First-principles data

At the r2SCAN+U level, Cr2ZnO4 (#227) shows a cell volume V (56 atoms) of 577.9 Å³.
According to r2SCAN, Cs2SiCl6 (#225) has a volume of the unit cell of 1081 Å³ and a number of atoms in the cell of 36.
According to optPBE-vdW, GaInSe2 (#123) has a volume of the unit cell of 97.45 Å³ and a number of atoms in the cell of 4.
According to PBEsol, Co3BSn (#221) has a cell volume V (Z = 1) of 55.71 Å³.
At the EAM (force field) level, PdTa3 (#65) (remark: doubtful: it relaxed to a cell whose proportions differ from the given one's by over 8%) shows a cell volume of 141.1 Å³ and a number of formula units Z of 2.
At the r2SCAN level, La3AlHf5Se3S10 (C2/m) shows a unit-cell volume (88 atoms) of 2120 Å³ and a volume per atom of 24.09 Å³.
According to optB88-vdW, AlGa3In2As6 (#8) has a cell volume of 621.0 Å³, a number of formula units Z of 2 and a volume per atom of 25.88 Å³.
According to PET-OMAD-S (machine-learned potential), K4PbO4 (P-1) has a unit cell volume of 372.7 Å³ and a number of atoms in the cell of 18.
According to r2SCAN+rVV10, ZrSnSe4 (Imm2) has a unit cell volume of 318.7 Å³, a number of formula units Z of 2 and a volume per atom of 26.56 Å³.
According to MACE-MPA-0 (machine-learned potential), Ir3RuO8 (#148) has a volume of the conventional unit cell (hexagonal axes) of 365.2 Å³ and a number of atoms in the cell of 36.
According to LDA, CuAs2Se (#156) has a unit cell volume of 79.74 Å³ and a number of atoms in the cell of 4.
According to PBE+D3, BiF5 (#87) has a volume of the unit cell (Z = 2) of 188.9 Å³.
At the PET-MAD-S 1.6 (machine-learned potential) level, PtZr8 (#139) shows a cell volume V (Z = 2) of 394.3 Å³ and a volume per atom of 21.90 Å³.
At the PBEsol level, ScGaN2 (#115) shows a volume of the conventional unit cell of 51.23 Å³ and a number of formula units Z of 1.
At the MS1 level, AlRuTi4C2 (#187) shows a cell volume V (Z = 1) of 106.2 Å³.
At the PBEsol level, Zr10MoW (P-1) shows a unit-cell volume of 250.5 Å³ and a number of formula units Z of 1.
According to PBE+D3(BJ), tetragonal AgCsCl2 has a unit cell volume of 254.3 Å³ and a number of atoms in the cell of 8.
At the HISS level, InAuCu2 (#123) shows a cell volume of 62.15 Å³ and a number of atoms in the cell of 4.
At the r2SCAN level, Tc2Sr2Si2C (#12) shows a unit cell volume of 285.6 Å³ and a number of atoms in the cell of 14.
According to r2SCAN, Ti2ThO6 (#162) has a unit cell volume of 113.0 Å³ and a number of atoms in the cell of 9.
At the PW91 level, hexagonal LiZnSb (P63mc) shows a volume of the conventional unit cell (Z = 2) of 123.6 Å³.
According to MACE-MPA-0 (machine-learned potential), HfSrCO (#160) has a cell volume V (hexagonal axes) of 177.2 Å³, a number of formula units Z of 3 and a volume per atom of 14.77 Å³.
According to r2SCAN, GaSc2B2 (#164) has a unit cell volume (10 atoms) of 143.6 Å³.
According to r2SCAN, RhCeSi2 (#63) has a unit-cell volume of 296.5 Å³ and a number of atoms in the cell of 16.